First-principles data

According to a learned potential, amorphous Si-Y-Al-O (cation ratio Si:Y:Al = 75:19:6) has a volumetric mass density of 2.754 g/cc, a number density of 68.575 atoms/nm³ and an average coordination number of the cations of 4.423.
According to PBEsol, V_Sn⁰ in tetragonal Ca4SnP (space group P4/mmm, no. 123) (24-site supercell, all Δμ = 0 relative to the elemental phases) has a formation energy E_f of 3.16 eV.
According to r²SCAN with the coupling to phonons, Nb4C2NCl2 (space group P-3m1) (spin-orbit: if heavy) has a γ (r2SCAN, with SOC correction if any) of 15.80 mJ/(mol K²).
According to r2SCAN, a random alloy of Ga0.923B0.077P (space group F-43m) has a ΔEf of -0.48 eV atom⁻¹.